Computed values

crystal, space group, method, Cu 3d PDOS per atom integrated over occupied states, E_F-referenced center of mass of the occupied Cu 3d partial DOS [eV], In 5s PDOS per atom integrated over occupied states, E_F-referenced center of mass of the occupied In 5s partial DOS [eV], In 5p PDOS per atom integrated over occupied states, E_F-referenced center of mass of the occupied In 5p partial DOS [eV]
CaCu5In7, "Imm2, no. 44", DFT (r2SCAN), 9.8, -3.37, 1.2, -5.88, 2.4, -3.67